DFT results

At the r2SCAN level, YScIrCu (F-43m, cubic) shows an electrons per atom (filled shells, Cu 3d) of 9.7 and a band centre from the Fermi level (filled shells, Cu 3d) of -3.24 eV.
According to r2SCAN, BaNiSi2 (R-3m, rhombohedral) has an interband ε2 (0.5 eV) of 29, an interband ε2 (0.75 eV) of 19, an interband ε2 (1 eV) of 13, an interband ε2 (1.25 eV) of 10, an interband ε2 (1.5 eV) of 8.7 and an interband ε2 (2 eV) of 8.3.
At the r²SCAN shifted to the HSE06 gap level, BaTiIrO6 (P312, trigonal) shows a computed onset above band gap of 0.09 eV, an onset of direct absorption at 10 per μm of 2.30 eV, a direct absorption at 589 nm of 1.2 per μm and an efficiency of an ideal solar cell 0.5 μm thick by direct absorption of 19.5 %.
At the r2SCAN level, Pd6GeSi2 (P-62m, hexagonal) shows a field gradient Vzz (Ge) of 0.57 ×10²¹ V/m², a field gradient's asymmetry (Ge) of 0.00, a quadrupole coupling size (Ge) of 2.71 MHz, a highest NQR line (Ge) of 0.452 MHz, a field gradient Vzz (Si) of 3.35 ×10²¹ V/m² and a field gradient's asymmetry (Si) of 0.00.